With HSE06+D3, we obtain for LaCuOSe (P4/nmm) a net magnetic moment per formula unit of 0.00 μB.
With DFT-r2SCAN, we obtain for V6MnAl (Pm-3) a total magnetic moment of 0.10 μB/formula unit.
With DFT-r2SCAN, we obtain for KCaHF2 (Pnma) a total spin moment per formula unit of 0.00 μB.
Calculations on LiCu2AlP2 (Ibam) with vdW-DF3-opt2 yield a net magnetic moment of 0.00 μB/formula unit.
With r2SCAN+rVV10, we obtain for Ta2Be3Zn (R-3m) a magnetic moment per formula unit of 0.00 μB.
With DFT-r2SCAN, we obtain for K2W2O7 (P21/c) a net moment per formula unit of 0.00 μB.
Calculations on Sb4As2Te3 (P-3m1) with r2SCAN+D4 yield a magnetic moment per formula unit of 0.00 μB.
With DFT-r2SCAN, we obtain for TiFeCo2 (Pm-3m) a magnetic moment per formula unit of 5.7 μB.
With DFT-HSE06, we obtain for alpha-BiNbO4 a net magnetic moment per formula unit of 0.00 μB.
Calculations on CsPd3B (P6/mmm) with DFT-r2SCAN yield a net moment of 0.00 μB per formula unit.
With r2SCAN+rVV10, we obtain for Hg2Cd5Zn2Te3Se6 (I-4m2) a total spin moment of 0.00 μB per formula unit.
Calculations on CsInI2 (Pnma) with r2SCAN+rVV10 yield a total spin moment of 0.00 μB/formula unit.